Calculated properties

We ran r²SCAN+rVV10 on Hg₈Cd₇NbTe₈S₈ (P1) and found that its cell volume (Z = 1) is 954.6 Å³. When zinc-blende BeSe (F-43m) is calculated with SOGGA, the cell volume is 134.2 Å³ and the number of atoms in the cell is 8. When CrNbC₂ (P6̄m2) is calculated with PET-OMat-S (machine-learned potential), the cell volume (4 atoms) is 39.95 Å³. We ran LDA on MgTaIr₂ (P4/mmm) and found that its cell volume is 59.93 Å³ and its number of atoms in the cell is 4.